MACE-MPA-0 (machine-learned potential) gives PTa (I41md, No. 109) (-1.6% (001) biaxial strain) a lowest optical phonon frequency at Γ (imaginary shown as negative) of 110.4 cm-1.